Simulation summary

1. MgHg5S3Se3 [P3m1]: PET-MAD-S 1.6 (machine-learned potential) unit cell volume (Z = 1) 328.0 Å³, volume per atom 27.34 Å³
2. triclinic Y2MnC4 [No. 2]: DFT-r2SCAN conventional cell volume (Z = 2) 186.2 Å³, volume per atom 13.30 Å³
3. h-BN [P63/mmc]: DFT (LDA) volume of the conventional unit cell (Z = 2) 34.19 Å³, volume per atom 8.546 Å³
4. trigonal Zr2VN3 [No. 164]: DFT-PBEsol (remark: doubtful) volume of the unit cell 63.96 Å³, number of atoms in the cell 6, volume per atom 10.66 Å³
5. tetragonal SnTiSi2O8 [No. 119]: rigid-ion Morse (force field) conventional cell volume (24 atoms) 251.0 Å³, volume per atom 10.46 Å³
6. hexagonal WSSe [No. 187]: optB88-vdW unit cell volume 238.3 Å³, number of formula units Z 4
7. monoclinic Sn3Te2I2 [No. 12]: OFR2 unit cell volume (14 atoms) 503.5 Å³
8. triclinic PN2Br5 [No. 1]: HSE06+D3(BJ) cell volume (8 atoms) 244.3 Å³